crystal; space group; functional; remark; total magnetic moment [μB per formula unit]
MgCd2Te3; I-4m2; r2SCAN+rVV10; -; 0.00
strontium lead sulfide SrPbS2; I41/amd; r2SCAN+rVV10; -; 0.00
MgCrON; P4/mmm; DFT (r2SCAN); -; 0.00
rubidium thallium chromium fluoride Rb2TlCrF6; Fm-3m; r2SCAN+U; -; 0.00
Ba2FeNbO6; Fm-3m; r2SCAN+U; -; 0.00
PbZn15Ti16O48; R3; r2SCANh; -; 0.00
YMoO3; Pnma; r2SCAN+U+rVV10; -; 0.00
rubidium cerium bismuth selenide Rb3CeBi2Se6; C2/m; r2SCAN+rVV10; -; 1.00
lithium manganese nitride LiMnN; Fddd; DFT (r2SCAN); -; 0.00
Ag2AlBS4; Pc; DFT (r2SCAN); -; 0.00
FePt5; P-62m; hybrid DFT (HSE06); -; 5.72
lithium manganese tin oxide Li2MnSnO4; Imma; DFT (r2SCAN); -; 0.00
strontium aluminum silicide SrAlSi; P63/mmc; DFT (r2SCAN); -; 0.00
Ni-Au compound Ni4Au3; I4/mmm; BEEF-vdW; "doubtful: it relaxed to a cell whose proportions differ from the given one's by over 8%; other calculations of this phase find no net moment"; 2.05
Co-Cu-Al compound CoCu4Al2; R-3m; hybrid DFT (HSE06); another spin order may be lower; 1.79
LiScZrSn2Ta2O13; P21; hybrid DFT (HSE06); -; 0.00